r²SCAN with spin–orbit coupling run on Cs2BeGeO4 (Fddd) finished: valence-band spin splitting = 0.00 meV, valence-band spin-splitting strength α_v = 0.00 eV Å, conduction-band spin splitting Δ_c = 0.00 meV, spin-splitting coefficient α_CB = 0.00 eV Å
r²SCAN with spin–orbit coupling run on Rb2CeBr4F2 (C2/m) finished: valence-band spin splitting = 0.00 meV, valence-band spin-splitting strength α_v = 0.00 eV Å, conduction-band spin splitting Δ_c = 0.00 meV, spin-splitting coefficient α_CB = 0.00 eV Å
r²SCAN with spin–orbit coupling run on Cs2Ag2HfTe4 (C222) finished: valence-band spin splitting = 11 meV, valence-band spin-splitting strength α_v = 0.17 eV Å, conduction-band spin splitting Δ_c = 0.00 meV, spin-splitting coefficient α_CB = 0.19 eV Å
r²SCAN with spin–orbit coupling run on LaCuSe2 (P2_1/c) finished: valence-band spin splitting = 0.00 meV, valence-band spin-splitting strength α_v = 0.00 eV Å, conduction-band spin splitting Δ_c = 0.00 meV, spin-splitting coefficient α_CB = 0.00 eV Å
r²SCAN with spin–orbit coupling run on In3SnBr5 (P2_12_12_1) finished: valence-band spin splitting = 23 meV, valence-band spin-splitting strength α_v = 0.20 eV Å, conduction-band spin splitting Δ_c = 72 meV
r²SCAN with spin–orbit coupling run on Ag3SeF (P2_1/c) finished: valence-band spin splitting = 0.00 meV, valence-band spin-splitting strength α_v = 0.00 eV Å, conduction-band spin splitting Δ_c = 0.00 meV, spin-splitting coefficient α_CB = 0.00 eV Å
r²SCAN with spin–orbit coupling run on C14H16MgN2O12 (P-1) finished: valence-band spin splitting = 0.00 meV, valence-band spin-splitting strength α_v = 0.00 eV Å, conduction-band spin splitting Δ_c = 0.00 meV, spin-splitting coefficient α_CB = 0.00 eV Å
r²SCAN with spin–orbit coupling run on Fr3PaSe4 (Cmmm) finished: valence-band spin splitting = 0.00 meV, valence-band spin-splitting strength α_v = 0.00 eV Å, conduction-band spin splitting Δ_c = 0.00 meV, spin-splitting coefficient α_CB = 0.00 eV Å
r²SCAN with spin–orbit coupling run on MgTa2Rh3Sb3 (Cc) finished: valence-band spin splitting = 43 meV, valence-band spin-splitting strength α_v = 0.24 eV Å, conduction-band spin splitting Δ_c = 0.00 meV, spin-splitting coefficient α_CB = 0.13 eV Å
r²SCAN with spin–orbit coupling run on Cs5AsP4S12 (P4_2/m) finished: valence-band spin splitting = 0.00 meV, valence-band spin-splitting strength α_v = 0.00 eV Å, conduction-band spin splitting Δ_c = 0.00 meV, spin-splitting coefficient α_CB = 0.00 eV Å
r²SCAN with spin–orbit coupling run on K2Ag2SnSe4 (P2/c) finished: valence-band spin splitting = 0.00 meV, valence-band spin-splitting strength α_v = 0.00 eV Å, conduction-band spin splitting Δ_c = 0.00 meV, spin-splitting coefficient α_CB = 0.00 eV Å
r²SCAN with spin–orbit coupling run on Na2BaV2O7 (R32) finished: valence-band spin splitting = 3 meV, valence-band spin-splitting strength α_v = 0.05 eV Å, conduction-band spin splitting Δ_c = 13 meV, spin-splitting coefficient α_CB = 0.22 eV Å
r²SCAN with spin–orbit coupling run on Na2YReN4 (I2_12_12_1) finished: valence-band spin splitting = 8 meV, conduction-band spin splitting Δ_c = 0.00 meV
r²SCAN with spin–orbit coupling run on AuF2 (I4/mcm) finished: valence-band spin splitting = 0.00 meV, valence-band spin-splitting strength α_v = 0.00 eV Å, conduction-band spin splitting Δ_c = 0.00 meV, spin-splitting coefficient α_CB = 0.00 eV Å
r²SCAN with spin–orbit coupling run on TiP2S8 (P-4n2) finished: valence-band spin splitting = 2 meV, conduction-band spin splitting Δ_c = 0.00 meV
r²SCAN with spin–orbit coupling run on Li2PtF6 (P4_2/mnm) finished: valence-band spin splitting = 0.00 meV, valence-band spin-splitting strength α_v = 0.00 eV Å, conduction-band spin splitting Δ_c = 0.00 meV, spin-splitting coefficient α_CB = 0.00 eV Å
r²SCAN with spin–orbit coupling run on Tl4SrZn3F12 (Im-3m) finished: valence-band spin splitting = 0.00 meV, valence-band spin-splitting strength α_v = 0.00 eV Å, conduction-band spin splitting Δ_c = 0.00 meV, spin-splitting coefficient α_CB = 0.00 eV Å
r²SCAN with spin–orbit coupling run on MoSe4Br (P-1) finished: valence-band spin splitting = 0.00 meV, valence-band spin-splitting strength α_v = 0.00 eV Å, conduction-band spin splitting Δ_c = 0.00 meV, spin-splitting coefficient α_CB = 0.00 eV Å
r²SCAN with spin–orbit coupling run on LaZn3As3 (Ama2) finished: valence-band spin splitting = 3 meV, valence-band spin-splitting strength α_v = 0.13 eV Å, conduction-band spin splitting Δ_c = 0.00 meV
r²SCAN with spin–orbit coupling run on Ca10InNb5O24 (P1) finished: valence-band spin splitting = 0.00 meV, conduction-band spin splitting Δ_c = 0.00 meV, spin-splitting coefficient α_CB = 0.08 eV Å
r²SCAN with spin–orbit coupling run on C5H11NO2 (Pnma) finished: valence-band spin splitting = 0.00 meV, valence-band spin-splitting strength α_v = 0.00 eV Å, conduction-band spin splitting Δ_c = 0.00 meV, spin-splitting coefficient α_CB = 0.00 eV Å
r²SCAN with spin–orbit coupling run on K5HBr4 (I4/mmm) finished: valence-band spin splitting = 0.00 meV, valence-band spin-splitting strength α_v = 0.00 eV Å, conduction-band spin splitting Δ_c = 0.00 meV, spin-splitting coefficient α_CB = 0.00 eV Å
r²SCAN with spin–orbit coupling run on NaAcCr2O8 (I-4m2) finished: valence-band spin splitting = 0.00 meV, conduction-band spin splitting Δ_c = 0.00 meV
r²SCAN with spin–orbit coupling run on Pb2Pd(SeO3)2Cl2 (P2_1/c) finished: valence-band spin splitting = 0.00 meV, valence-band spin-splitting strength α_v = 0.00 eV Å, conduction-band spin splitting Δ_c = 0.00 meV, spin-splitting coefficient α_CB = 0.00 eV Å
r²SCAN with spin–orbit coupling run on C6H21BN3P (Cc) finished: valence-band spin splitting = 1 meV, conduction-band spin splitting Δ_c = 0.00 meV
r²SCAN with spin–orbit coupling run on tetragonal double perovskite Sr2GaSbO6 finished: valence-band spin splitting = 0.00 meV, valence-band spin-splitting strength α_v = 0.00 eV Å, conduction-band spin splitting Δ_c = 0.00 meV, spin-splitting coefficient α_CB = 0.00 eV Å
r²SCAN with spin–orbit coupling run on La2B4O9 (P-1) finished: valence-band spin splitting = 0.00 meV, valence-band spin-splitting strength α_v = 0.00 eV Å, conduction-band spin splitting Δ_c = 0.00 meV, spin-splitting coefficient α_CB = 0.00 eV Å
r²SCAN with spin–orbit coupling run on YN (P6_3/mmc) finished: valence-band spin splitting = 0.00 meV, valence-band spin-splitting strength α_v = 0.00 eV Å, conduction-band spin splitting Δ_c = 0.00 meV, spin-splitting coefficient α_CB = 0.00 eV Å
r²SCAN with spin–orbit coupling run on C12H14Cl2N2Pd (P-1) finished: valence-band spin splitting = 0.00 meV, valence-band spin-splitting strength α_v = 0.00 eV Å, conduction-band spin splitting Δ_c = 0.00 meV, spin-splitting coefficient α_CB = 0.00 eV Å
r²SCAN with spin–orbit coupling run on CaTi(SO4)3 (R3c) finished: valence-band spin splitting = 0.00 meV, conduction-band spin splitting Δ_c = 0.00 meV
r²SCAN with spin–orbit coupling run on RbZnRhF6 (Imma) finished: valence-band spin splitting = 0.00 meV, valence-band spin-splitting strength α_v = 0.00 eV Å, conduction-band spin splitting Δ_c = 0.00 meV, spin-splitting coefficient α_CB = 0.00 eV Å
r²SCAN with spin–orbit coupling run on CsPbI2Cl (P4/mmm) finished: valence-band spin splitting = 0.00 meV, valence-band spin-splitting strength α_v = 0.00 eV Å, conduction-band spin splitting Δ_c = 0.00 meV, spin-splitting coefficient α_CB = 0.00 eV Å